{"formula": "Ni1 P2 Se7", "sg": "P-1, #2", "xc": "r2SCAN+rVV10", "density [g/cm³]": 4.50, "energy above competing phases [meV/atom]": 57, "cohesive energy [eV/atom]": 3.19}
{"formula": "Cu2(OH)3Cl", "sg": "P21/m", "xc": "r2SCAN+rVV10", "vibrational free energy (50 K) [meV/atom]": 142, "vibrational free energy (100 K) [meV/atom]": 141, "vibrational free energy (200 K) [meV/atom]": 132, "vibrational free energy (298 K) [meV/atom]": 117, "vibrational free energy (600 K) [meV/atom]": 42, "vibrational free energy (1000 K) [meV/atom]": -105}
{"formula": "hexagonal CaAgP(10-10) on a rhombohedral alumina(0001) substrate", "xc": "r2SCAN+rVV10 with HSE06 band edges", "valence offset (film less substrate) [eV]": 5.07, "conduction offset (film less substrate) [eV]": -2.99}
{"formula": "strontium iridium germanide (Sr₂Ir₂Ge)", "sg": "C2/c, #15", "xc": "r²SCAN", "volume [Å³/atom]": 23}
{"formula": "M′-NdTaO₄", "case": "600 K", "xc": "r²SCAN", "lattice thermal conductivity within one 100 nm grain (a) [W/(m K)]": 3.1, "lattice thermal conductivity within one 100 nm grain (b) [W/(m K)]": 2.4, "lattice thermal conductivity within one 100 nm grain (c) [W/(m K)]": 3.2}
{"formula": "P4 Ru1 Si4", "sg": "P1, #1", "xc": "r2SCAN with spin–orbit coupling", "undoped conductivity over relaxation time (900 K) [×10¹⁸ per Ω m s]": 0.00044}
{"formula": "MnRh6Al5", "sg": "Cmmm", "xc": "r²SCAN", "plasma frequency [eV]": 3.96, "rms Fermi velocity [×10⁵ m/s]": 7.19, "resistivity times mean free path [×10⁻¹⁶ Ω m²]": 24.8, "lowest plasma frequency [eV]": 3.64, "highest plasma frequency [eV]": 4.28, "resistivity times mean free path along best axis [×10⁻¹⁶ Ω m²]": 21.3}
{"formula": "Mg5Al9", "sg": "R-3m", "xc": "r²SCAN", "density [g/cm³]": 2.27}
{"formula": "Fe2 Mg1 Mn2 O16 P4", "sg": "P1, #1", "xc": "HSE", "sizes of the largest moments within atomic spheres (Mn) [μB]": 4.13, "sizes of the largest moments within atomic spheres (Fe) [μB]": 3.96, "sizes of the largest moments within atomic spheres (O) [μB]": 0.12}
{"formula": "Y3BiO6", "sg": "Cmc21", "xc": "r2SCAN shifted to the HSE06 gap", "refractive index at long wavelengths": 2.16, "electronic permittivity": 4.68, "refractive index at 589 nm": 2.26, "birefringence at long wavelengths": 0.089, "birefringence at 589 nm": 0.087, "onset of direct absorption at 1 per μm [eV]": 2.81}
{"formula": "rubidium cadmium phosphide (RbCdP)", "sg": "P6₃/mmc, #194", "xc": "GGA-PBEsol", "remark": "without LO-TO splitting", "highest zone-center phonon [cm-1]": 273}
{"formula": "GaAl4PAs4", "sg": "Imm2", "case": "(100) surface, 8.0 Å film", "xc": "HSE", "surface ionization energy [eV]": 5.9}
{"formula": "Ag2CdZn3Ga2S8", "sg": "P1", "case": "(010) surface, ending in AgS over GaS, from the bulk band edges", "xc": "r²SCAN", "surface ionization energy [eV]": 6.3}
{"formula": "V-Zn compound V₂Zn", "sg": "Fmmm, #69", "xc": "r²SCAN", "bulk modulus [GPa]": 164}
{"formula": "Nb-Ru-Cu-Sn compound NbRuCuSn", "sg": "F-43m, #216", "xc": "r2SCAN shifted to the HSE06 gap", "refractive index at long wavelengths": 5.13, "electronic permittivity": 26.3, "refractive index at 589 nm": 5.53, "onset of direct absorption at 1 per μm [eV]": 1.45, "calculated onset above band gap [eV]": 0.84, "onset of direct absorption at 10 per μm [eV]": 1.50}
{"formula": "Cr2 Ge1 Si1 Y1", "sg": "I4mm, #107", "xc": "HSE12s", "remark": "not the ground state; doubtful", "volume [Å³/atom]": 18}
{"formula": "Ho1 Li1 O12 P4", "sg": "C2/c, #15", "xc": "r2SCAN shifted to the HSE06 gap", "refractive index at 589 nm (along b)": 1.61, "refractive index at 589 nm (perpendicular to the bc plane)": 1.61, "refractive index at 589 nm (along c)": 1.64}
{"formula": "CaLu2Hf3N6", "sg": "C2/m", "case": "neutral N vacancy, N-rich", "xc": "r²SCAN", "formation energy [eV]": 4.6}
{"formula": "BaIrSbO6", "sg": "P312", "xc": "HSE", "electronic permittivity": 4.16, "refractive index": 2.04, "birefringence": 0.353, "reflectance below the gap": 0.117, "electronic polarisability [Å³ per formula unit]": 17.2}
{"formula": "lithium yttrium protactinium sulfide (Li₂Y₂PaS₆)", "sg": "C2/m, #12", "xc": "r²SCAN", "field gradient Vzz (Li) [×10²¹ V/m²]": 0.023, "field gradient's asymmetry (Li)": 0.36, "quadrupole coupling size (Li) [MHz]": 0.023, "highest NQR line (Li) [MHz]": 0.012, "field gradient Vzz (Y) [×10²¹ V/m²]": 3.11, "field gradient's asymmetry (Y)": 0.29}
{"formula": "strontium rhodium arsenide (SrRh₆As₄)", "sg": "P-6m2, #187", "xc": "r²SCAN", "plasma energy [eV]": 3.1, "root mean square Fermi speed [×10⁶ m/s]": 0.36, "states of both spins at Fermi level [per eV per atom]": 0.46, "electron phonon coupling lambda": 0.45, "transport electron phonon coupling": 0.46, "phonon energy below which half of the transport coupling lies [meV]": 16}
{"formula": "potassium barium lanthanum bromide (KBaLaBr₆)", "sg": "P-31c, #163", "xc": "r2SCAN+rVV10", "volume [Å³/atom]": 40}
{"formula": "At3 Sb1", "sg": "R-3, #148", "xc": "HSE06+D3(BJ)", "remark": "doubtful: it includes the strain energy of another functional's geometry", "formation energy [eV/atom]": -0.5}
{"formula": "P3 S2 Sc6 Te1", "sg": "C2/m, #12", "xc": "r²SCAN", "plasma frequency [eV]": 3.69, "rms Fermi velocity [×10⁵ m/s]": 5.17, "resistivity times mean free path [×10⁻¹⁶ Ω m²]": 19.8, "lowest plasma frequency [eV]": 2.90, "highest plasma frequency [eV]": 4.23, "resistivity times mean free path along best axis [×10⁻¹⁶ Ω m²]": 16.3}
{"formula": "LuTaS4", "sg": "P2/m", "xc": "HSE06+D3", "density [g/cm³]": 5.844, "mean distance to the nearest neighbour [Å]": 2.472, "lattice constant a [Å]": 5.944, "lattice constant b [Å]": 3.608, "lattice constant c [Å]": 6.414, "β of the conventional cell [°]": 90.58}
{"formula": "La2AlFeO6", "sg": "R-3m", "case": "2 + 2 superlattice", "xc": "vdW-DF2", "magnetic moment [μB/atom]": 0.3}
{"formula": "magnesium cadmium sulfide (MgCd₂S₃)", "sg": "Imm2, #44", "case": "F_S defect, Wyckoff site 2b, x = 0, y = 0.5, z = 0.27, growth conditions minimizing the defect formation energy", "xc": "r2SCAN with HSE06 band edges", "remark": "further charges may be stable", "formation energy with Fermi level in mid gap [eV]": 0.92}
{"formula": "Au1 Cl1 Te2", "sg": "P1, #1", "xc": "r2SCAN+D3(BJ)", "bulk modulus [GPa]": 38}
{"formula": "Ca-La-Pt compound CaLa₅Pt₆", "sg": "Immm, #71", "xc": "r²SCAN", "mean interband ε2 from 800 to 2500 nm": 15}
{"formula": "Ba6Ag5Ga", "sg": "Immm", "xc": "r²SCAN", "plasma frequency [eV]": 2.87, "rms Fermi velocity [×10⁵ m/s]": 3.52, "resistivity times mean free path [×10⁻¹⁶ Ω m²]": 23.0, "lowest plasma frequency [eV]": 2.57, "highest plasma frequency [eV]": 3.28, "resistivity times mean free path along best axis [×10⁻¹⁶ Ω m²]": 18.2}
{"formula": "awaruite (Ni₃Fe)", "case": "Re_Ni defect, site fraction 1/24", "xc": "DFT-LDA", "remark": "doubtful", "net spin moment of the cell [μB]": 34.19}
{"formula": "GdScO2", "sg": "R-3m", "case": "interstitial N", "xc": "r²SCAN", "remark": "may include the filling of a band", "binding energy of one added N atom [eV]": 2.44}